Calculated properties

Q: What does r2SCAN with HSE06 band edges give for a Sn monovacancy (V_Sn) in tetragonal rutile stannic oxide?
A: The zero phonon line (electron capture at charge +1) is 1.50 eV, the relaxation energy (electron capture at charge +1) is 0.54 eV, the mean phonon energy (electron capture at charge +1) is 63 meV, the lower bound on the Huang Rhys factor (electron capture at charge +1) is 8.6, the classical barrier to nonradiative capture (electron capture at charge +1) is 0.42 eV and the emission peak if radiative (electron capture at charge +1) is 0.96 eV.

Task: estimate the r2SCAN+rVV10 result for Fd-3m LiGa(111) on P63/mmc Zr2InN(0001).
Answer: work of separation 2.18 J/m², shortest distance across 2.73 Å and contact potential -1.43 eV

Task: estimate the r2SCAN meta-GGA result for CuRuW in #107 (in the NbRuCu lattice).
Answer: elastic constant C33 338.2 GPa, elastic constant C44 101.2 GPa and largest spin moment on one atom 0.477 μB

Q: What does r2SCAN meta-GGA give for Al₃CuTeS₄ in #5?
A: The net moment is 0.00 μB/atom.

Q: What does r2SCAN meta-GGA give for IrAgF₅ in #15?
A: The electron mass (along a) is 7.2 m_e and the electron mass (along b) is 10 m_e.

Task: estimate the r2SCAN meta-GGA result for GaCuPt₆ in #225.
Answer: states at the Fermi level 0.99 per eV per atom

Task: estimate the HSE06+D3 result for AsTe2 in C2/m.
Answer: mean distance from the Te site to its first shell of neighbours 2.677 Å

Task: estimate the r2SCAN meta-GGA result for half-Heusler PdScSb.
Answer: elastic constant (C11) 161 GPa, elastic constant (C12) 82.9 GPa and elastic constant (C44) 60.2 GPa